We ran r2SCAN on Sr3Au4Zn2Al2 [P-3m1] and found that its CIE L* is 80, its colour parameter a* is 4, its b* value is -3 and its C* is 5. When HfTi2NiIr2Al3 [Amm2, no. 38] is calculated with r2SCAN, the CIE L* is 78, the colour parameter a* is 2, the b* value is 2 and the C* is 3. We ran r2SCAN on Fe2Rh4GaAl intermetallic [P4/mmm, no. 123] and found that its CIE L* is 79, its colour parameter a* is -1, its b* value is -2 and its C* is 2. When hafnium silicide (Hf2Si) [P-62m, no. 189] is calculated with r2SCAN, the CIE L* is 81, the colour parameter a* is -5, the b* value is 13 and the C* is 14. When La3As2Te [P-3m1, no. 164] is calculated with r2SCAN+rVV10, the CIE L* is 62, the colour parameter a* is -1, the b* value is -2 and the C* is 2. We ran r2SCAN on terbium hydride (TbH3) [Fm-3m, no. 225] and found that its CIE L* is 69, its colour parameter a* is 2, its b* value is 1 and its C* is 2. When strontium ruthenium silver phosphide (SrRuAgP) [P4/nmm, no. 129] is calculated with r2SCAN, the CIE L* is 72, the colour parameter a* is 6, the b* value is 6 and the C* is 9. When Sr2RhPt3 [R-3m] is calculated with r2SCAN, the CIE L* is 83, the colour parameter a* is -2, the b* value is 8 and the C* is 8. When Hf8AgZn3 intermetallic [P4/mmm, no. 123] is calculated with r2SCAN, the CIE L* is 77, the colour parameter a* is 1, the b* value is -3 and the C* is 3. When AgSb2TeSe3 [R-3m, no. 166] is calculated with r2SCAN+rVV10, the CIE L* is 74, the colour parameter a* is 0.00, the b* value is -4 and the C* is 4.